| Crystal | Symmetry | System | Functional | E_vac − EF [eV] |
|---|---|---|---|---|
| orthorhombic Zn₃AuCa | Cmcm, orthorhombic | (110)-oriented surface, 20.5 Å slab | HSE06 | 3.70 |